DFT results

| compound | symmetry | theory | remark | E − E(P6/mmm) [meV atom⁻¹] |
|---|---|---|---|---|
| monoclinic Zn3Pt2Sr | C2/m, #12 | OFR2 | doubtful: it includes the strain energy of another functional's geometry | 28.57 |